DFT results

r2SCAN run on O₈PbSi₂Sn in C2/m (remark: without LO-TO splitting) finished: top zone-centre optical mode = 827 1/cm
r2SCAN+U run on Ni5O8 in R-3m (remark: without LO-TO splitting) finished: top zone-centre optical mode = 660 1/cm
PBEsol run on In2SnBr4 in C2/m (remark: without LO-TO splitting) finished: top zone-centre optical mode = 127 1/cm
SevenNet-l3i5 (machine-learned potential) run on MoRuTaW in P4mm (remark: without LO-TO splitting) finished: top zone-centre optical mode = 190 1/cm
MACE-MPA-0+D3(BJ) (machine-learned potential) run on ordered Zr₀.₆Ti₀.₄S₂ in C2/m (remark: without LO-TO splitting) finished: top zone-centre optical mode = 348 1/cm
MACE-MPA-0 (machine-learned potential) run on PtAl5 in P-3m1 (remark: without LO-TO splitting) finished: top zone-centre optical mode = 303 1/cm
r2SCAN run on Ca₂SSe₂Sn in Imm2, +2.25% biaxial strain in the (001) plane (remark: without LO-TO splitting) finished: top zone-centre optical mode = 209 1/cm
r2SCAN run on La₂NP in P2/c (remark: without LO-TO splitting) finished: top zone-centre optical mode = 401 1/cm